DFT results

* chalcopyrite AlCuS$_{2}$: PET-OMAD-S (machine-learned potential) volume of the conventional unit cell 288.7 Å³, number of atoms in the cell 16
* Ag$_{4}$Pt in I4/m, tetragonal: HSE06 volume of the conventional unit cell (Z = 2) 170.4 Å³, volume per atom 17.04 Å³
* GaMnSe$_{4}$Tl$_{2}$ in I-4, tetragonal: r²SCAN+rVV10 volume of the conventional unit cell 425.8 Å³, number of formula units Z 2, volume per atom 26.61 Å³
* ZrHfO4 in I-4m2: PBE volume of the conventional unit cell 172.4 Å³, number of formula units Z 2
* Se$_{2}$Sn$_{3}$Te in Immm, orthorhombic: PET-OMAD-S (machine-learned potential) volume of the conventional unit cell (12 atoms) 334.8 Å³, volume per atom 27.90 Å³
* BCsSe$_{3}$ in P2$_{1}$/c, monoclinic: r²SCAN+rVV10 volume of the conventional unit cell 564.4 Å³, number of formula units Z 4
* Ce$_{3}$LaSe$_{4}$ in Cmmm, orthorhombic: r²SCAN+rVV10 volume of the conventional unit cell 438.2 Å³, number of atoms in the cell 16
* MgO$_{3}$Si in Imm2, orthorhombic: rigid-ion Morse (force field) volume of the conventional unit cell (20 atoms) 182.8 Å³
* MoTi$_{3}$ in R-3m, rhombohedral: r2SCAN volume of the conventional unit cell (hexagonal axes, Z = 3) 199.6 Å³
* ilmenite FeTiO3 in R-3: revPBE volume of the conventional unit cell (hexagonal axes, 30 atoms) 323.4 Å³
* SrCa2PN in P4/mmm: r2SCAN volume of the conventional unit cell 112.3 Å³, number of atoms in the cell 5, volume per atom 22.47 Å³
* Co$_{3}$Fe$_{5}$Mn$_{2}$ in P4/mmm, tetragonal: PBEsol volume of the conventional unit cell 108.5 Å³, number of formula units Z 1, volume per atom 10.85 Å³
* TaCo6Al5 in Cmmm: PBEsol volume of the conventional unit cell (Z = 2) 283.2 Å³
* Bi$_{2}$HgSn$_{2}$ in C2/m, monoclinic: r²SCAN+rVV10 volume of the conventional unit cell (Z = 2) 287.4 Å³
* MoCoPt2 in P-1: r2SCAN volume of the conventional unit cell (Z = 20) 1126 Å³
* Co$_{7}$Cu in Fm-3m, cubic: MACE-MPA-0 (machine-learned potential) volume of the conventional unit cell 353.4 Å³, number of formula units Z 4, volume per atom 11.04 Å³
* AlNb$_{6}$Sb in Pm-3, cubic: LAK volume of the conventional unit cell 151.9 Å³, number of atoms in the cell 8
* La$_{2}$MgO$_{6}$Si in R-3, rhombohedral: PET-OMat-S (machine-learned potential) volume of the conventional unit cell (hexagonal axes, 30 atoms) 339.9 Å³, volume per atom 11.33 Å³
* Ba2FeSbS5 in Pnma: r²SCAN+rVV10 volume of the conventional unit cell 953.3 Å³, number of formula units Z 4
* AuTiZr$_{2}$ in P4/mmm, tetragonal: r²SCAN+rVV10 volume of the conventional unit cell 79.27 Å³, number of atoms in the cell 4
* Co$_{2}$SnZn in P4/mmm, tetragonal: PBEsol volume of the conventional unit cell (Z = 1) 51.79 Å³, volume per atom 12.95 Å³
* Ge5C in P-6m2: HSE06 volume of the conventional unit cell (Z = 2) 229.6 Å³
* MgNi6SnN2 in Fm-3m: r2SCAN volume of the conventional unit cell (Z = 4) 444.4 Å³
* S$_{4}$SnTi in P2$_{1}$/c, monoclinic: PET-OMAD-S (machine-learned potential) volume of the conventional unit cell (Z = 2) 226.9 Å³